Calculated properties

When the lanthanum copper silicide La3Cu4Si4 (space group Immm, #71) is calculated with r²SCAN, the Drude plasma energy ħΩ_p is 3.20 eV, the Fermi velocity v_F (rms) is 4.45 ×10⁵ m/s, the λ × ρ_0 is 22.9 ×10⁻¹⁶ Ω m², the ω_p,min is 2.31 eV, the largest intraband plasma frequency is 3.69 eV and the ρλ product along the best axis is 18.2 ×10⁻¹⁶ Ω m². When a Nb-on-Al substitution in Zr–Al–O glass (18.2 at.% Zr, 18.2 at.% Al and 63.6 at.% O) (⟨…⟩ over sites) is calculated with HSE06 (remark: this method missed its lab check; a learned potential made the glass), the ε_vert(+2→+1) − E_VBM is 4.46 eV, the E_CBM − ε_vert(+2→+1) is 0.81 eV, the ε_vert(+1→+2) − E_VBM is 2.11 eV, the E_CBM − ε_vert(+1→+2) is 3.16 eV, the ε_vert(+1→0) − E_VBM is 4.99 eV and the E_CBM − ε_vert(+1→0) is 0.17 eV. When the (100) facet of niobium copper silicide Nb5Cu4Si4 (space group I4/m, #87) (outermost layer a half layer of Si, subsurface Nb) is calculated with r²SCAN, the outward displacement of the outermost Si atoms relative to the slab centre is -0.02 Å. When hafnium silicon scandium oxynitride glass (Si/(Hf+Si+Sc) = 0.26, Sc/(Hf+Si+Sc) = 0.15, N/(N+O) = 0.43) is calculated with r2SCAN with HSE06's shift (remark: a learned potential made the glass), the theoretical E_g (Tauc) is 3.864 eV and the refractive index n at λ = 633 nm is 2.234. We ran HSE06 on a Te-on-As substitution adjacent to the H interstitial in zinc-blende AlAs (space group F-43m, #216) (remark: shallow levels aren't counted) and found that its lowest stable charge state is 0 e. We ran r2SCAN+U on the cesium sodium molybdenum fluoride CsNa2MoF6 (space group P21/c, #14) and found that its convex hull distance ΔE_hull is 59 meV/atom and its mass per unit volume is 3.81 g/cm3. When RbK2HoV2O8 (space group P-3m1) is calculated with r²SCAN, the m_e* is 1.70 mₑ. When PbTiAs2O8 (space group C2/m, #12) (+4.5% equibiaxial strain in (010), other strain components zero) is calculated with vdW-DF2 (remark: doubtful), the m_e* is 1.19 mₑ. We ran r2SCAN+U+rVV10 on C2H8N2O7V2Zn2 (space group P21, #4) and found that its incompressibility is 47 GPa. When CrMo2O6 (space group P42/mnm) is calculated with HSE06, the theoretical band gap E_g is 1.16 eV. When the Pt-Ag compound PtAg5 (space group P4/mmm, #123) is calculated with PET-MAD-S 1.6 (machine-learned potential), the formation energy is 0.00 eV per atom. We ran r2SCAN+U on Sr6YMn(BO3)6 (space group P-1) and found that its magnetization M is 0.12 μB per atom. When the ytterbium rhenium oxide Yb3Re2O10 (space group C2/m, #12) is calculated with r²SCAN, the DOS at E_F with SOC is 0.98 per eV per atom. When Ta3C2P (space group P63/mmc) is calculated with PET-MAD-S 1.6 (machine-learned potential), the average volume per atom is 12.7 Å³/atom. We ran r²SCAN on the Ti-Au-Al compound TiAu3Al2 (space group P63/mmc, #194) and found that its PDOS(E_F) of titanium 3d orbitals per eV per atom of Ti is 1.71, its PDOS(E_F) of gold 5d orbitals per eV per atom of Au is 0.098 and its PDOS(E_F) of aluminum 3p orbitals per eV per atom of Al is 0.26. When GaAsTe2 (space group R-3m, #166) is calculated with r2SCAN+rVV10, the G is 36 GPa and the elastic modulus (E) is 87 GPa. We ran r²SCAN on the Hf-Au-Zn compound Hf4AuZn3 (space group Pmm2, #25) and found that its Hf 5d orbital occupancy per atom is 3.3, its centroid of the occupied Hf 5d PDOS (E_F = 0) is -1.82 eV, its Au 5d orbital occupancy per atom is 9.5, its centroid of the occupied Au 5d PDOS (E_F = 0) is -5.56 eV, its Zn 3d orbital occupancy per atom is 9.9 and its centroid of the occupied Zn 3d PDOS (E_F = 0) is -7.37 eV. We ran r²SCAN on Cs2Sn(IO3)6 (space group R-3, #148) and found that its electron Fröhlich coupling constant is 3.89, its polaron binding energy E_pol (electron) is 144 meV, its e⁻ polaron eff. mass is 2.6 mₑ, its hole–LO-phonon Fröhlich coupling α_h is 10.8 and its mean energy of the longitudinal polar phonons is 35 meV. We ran PET-OMAD-S (machine-learned potential) on ordered Mg0.5Hg0.5SiSb2 (space group I-4, #82) and found that its incompressibility is 47 GPa. We ran GFN1-xTB (tight binding) on Si2Ge3C (space group Imm2, #44) (5 GPa) and found that its N(E) within ~0.2 eV of E_F is 0.033 states/eV per atom. We ran r²SCAN on CaCoCrWSe6 (space group P1, #1) and found that its theoretical lowest direct bandgap is 0.34 eV. When La4CuN2 (space group Cmcm) is calculated with r²SCAN, the Drude plasma energy ħΩ_p is 2.25 eV, the Fermi velocity v_F (rms) is 2.71 ×10⁵ m/s, the λ × ρ_0 is 28.1 ×10⁻¹⁶ Ω m², the ω_p,min is 2.00 eV, the largest intraband plasma frequency is 2.39 eV and the ρλ product along the best axis is 24.0 ×10⁻¹⁶ Ω m². When the chromium tantalum selenide CrTa2Se4 (space group C2/m, #12) is calculated with PBEsol, the average volume per atom is 18.8 Å³/atom. We ran HSE06 + SOC on the Ge0.9375Si0.0625/Si heterojunction, coherently strained to (001)-oriented Si0.375Ge0.625 and found that its E_c(Si) - E_c(Ge0.9375Si0.0625) is -0.714 eV, its E_v(Ge0.9375Si0.0625) - E_v(Si) is 0.656 eV, its theoretical bandgap of Ge0.9375Si0.0625 is 0.769 eV and its theoretical bandgap of Si is 0.711 eV. When SrPd2AsP (space group I4mm, #107) is calculated with r²SCAN, the P 3p orbital occupancy per atom is 3.8 and the centroid of the occupied P 3p PDOS (E_F = 0) is -4.21 eV. When the iron fluoride Fe5F18 (space group P-31m, #162) is calculated with r2SCAN+U, the mass per unit volume is 2.77 g/cm3 and the energy relative to the most stable decomposition products is 32 meV/atom. We ran r²SCAN on the Sr-Au-In compound Sr2Au3In6 (space group P-62m, #189) and found that its Re(ε) at 633 nm is -6.4 and its ε_2 at 633 nm is 20. When a Lu2WO6(100) [P2/c]/BeSe(110) [F-43m] heterostructure is calculated with r2SCAN+rVV10 with HSE06 band edges, the E_v(Lu2WO6) - E_v(BeSe) is -3.21 eV and the E_c(Lu2WO6) - E_c(BeSe) is -1.80 eV. We ran PET-OMat-S (machine-learned potential) on VCo3Ge3Si (space group R3, #146) and found that its average volume per atom is 12.8 Å³/atom. We ran r2SCAN + SOC on the iron antimonide FeSb2 (space group I4/mcm, #140) and found that its spin-only saturation magnetization μ₀M_s is 0.50 T. We ran r2SCAN+rVV10 and r2SCAN on MoTeS (space group R3m, #160) and found that its maximum thickness-shear-mode (TSM) coupling coefficient k² is 5.2 %, its maximum effective transverse piezoelectric coefficient e_31,f is 0.79 C/m² and its (e_31,f²/ε)_max is 3.6 GPa. When the silver phosphide AgP2 (space group C2/m, #12) is calculated with r²SCAN, the electric field gradient (EFG) V_zz at silver nuclei is -13.8 ×10²¹ V/m² and the quadrupole asymmetry parameter for silver is 0.22.